Crystal; Symmetry; Method; Lowest Γ-point phonon frequency excluding acoustic modes (imaginary reported as negative) [cm^-1]
MoNa2OF5; I4mm; DFT (r2SCAN); -106.2
Zr5Co; P4/mmm; EAM (force field); 76.75